Calculated properties

| compound | space group | method | remark | result |
|---|---|---|---|---|
| Li8Se3S | Pm-3m | MACE-MPA-0 (machine-learned potential) | - | unit-cell volume 212.9 Å³; number of formula units Z 1 |
| Na2AuH5 (sodium gold hydride) | I4mm | PBEsol+D3 | - | cell volume 185.4 Å³; number of atoms in the cell 16 |
| YLaNa2TeS3 | Pm | r²SCAN | - | unit cell volume 211.1 Å³; number of formula units Z 1 |
| NaI | Fm-3m | r²SCAN | - | cell volume V 268.4 Å³; number of formula units Z 4 |
| intermetallic CoNiCuAl2 | P3m1 | AM05 | - | conventional cell volume (5 atoms) 64.41 Å³ |
| CaCu4Zn2 | I4/mmm | PET-OMAD-S (machine-learned potential) | - | cell volume (Z = 2) 199.3 Å³ |
| Tc4Co11Ge5 (technetium cobalt germanide) | R-3m | r²SCAN | - | unit-cell volume (hexagonal axes) 737.4 Å³; number of atoms in the cell 60 |
| Mg3SeS2 | Cc | r²SCAN | - | volume of the conventional unit cell (Z = 4) 571.9 Å³; volume per atom 23.83 Å³ |
| Al3Ga2SeI9 | P3 | r²SCAN | - | volume of the unit cell 781.5 Å³; number of formula units Z 1 |
| Mg2PtGaO6 (magnesium platinum gallium oxide) | R3 | MACE-MPA-0 (machine-learned potential) | - | unit cell volume (hexagonal axes) 316.8 Å³; number of atoms in the cell 30 |
| Sn2N2S | Immm | PBEsol | - | volume of the unit cell 168.4 Å³; number of atoms in the cell 10 |
| intermetallic AuGa | Pnma | PBEsol | - | cell volume V 139.0 Å³; number of formula units Z 4 |
| orthorhombic potassium tetrathioantimonate | - | r2SCANh | - | cell volume V 940.2 Å³; number of atoms in the cell 32; volume per atom 29.38 Å³ |
| PbPtWO6 (lead platinum tungsten oxide) | P312 | r2SCAN0+SOC | - | cell volume (9 atoms) 125.6 Å³ |
| MoSSe | P3m1 | GFN1-xTB (tight binding) | doubtful: it relaxed to a cell whose proportions differ from the given one's by over 8% | unit cell volume 228.5 Å³; number of formula units Z 4 |
| Zn2AlTaN4 (zinc aluminum tantalum nitride) | Pna21 | HSE06 | - | unit cell volume (32 atoms) 385.3 Å³ |
| Y4In3GaSe2 (yttrium indium gallium selenide) | Pm | MS-B86bl | - | unit cell volume (10 atoms) 251.2 Å³ |
| Au4AgIn | C2/m | PET-OMAD-S (machine-learned potential) | - | unit cell volume (12 atoms) 210.1 Å³ |
| Ag2TiNbS4 (silver titanium niobium sulfide) | P21/m | r2SCAN+rVV10 | - | conventional cell volume (16 atoms) 308.8 Å³; volume per atom 19.30 Å³ |
| intermetallic NiAgIn4 | P4/mmm | PBEsol | - | unit cell volume 127.0 Å³; number of formula units Z 1 |
| Al3PO7 | R3m | r2SCAN+rVV10 | - | volume of the conventional unit cell (hexagonal axes) 332.4 Å³; number of atoms in the cell 33 |
| FeCo5Ga4 | P4/mmm | r²SCAN | - | unit cell volume 116.4 Å³; number of atoms in the cell 10 |
| intermetallic Ni2CuAl | P4/mmm | r2SCAN+rVV10 | - | volume of the unit cell 44.42 Å³; number of formula units Z 1 |
| intermetallic VCo | Pm-3m | PET-OMat-S (machine-learned potential) | - | unit cell volume (2 atoms) 24.35 Å³ |
| intermetallic Zn3In | Cmcm | PET-OMat-S (machine-learned potential) | - | cell volume (Z = 4) 302.4 Å³ |
| Ta5NbN6 (tantalum niobium nitride) | P-62m | PBEsol | - | cell volume 134.8 Å³; number of atoms in the cell 12 |
| Sr2Pd6Tl | C2/m | r²SCAN | - | unit cell volume 368.6 Å³; number of formula units Z 2 |
| intermetallic ZrMo2Al4 | I4/mmm | r²SCAN | - | unit cell volume 229.9 Å³; number of formula units Z 2 |
| indium orthovanadate-III | - | r²SCAN | - | unit-cell volume (Z = 4) 325.4 Å³ |
| NbO(AsO4) | Pnma | r²SCAN | - | volume of the conventional unit cell (Z = 4) 443.0 Å³ |
| LiAlTe2 (lithium aluminum ditelluride) | Amm2 | r2SCAN+D3(BJ)-ATM | - | volume of the conventional unit cell 212.9 Å³; number of atoms in the cell 8 |
| intermetallic IrRhCo2 | I-4m2 | PBEsol | - | volume of the conventional unit cell (8 atoms) 96.23 Å³; volume per atom 12.03 Å³ |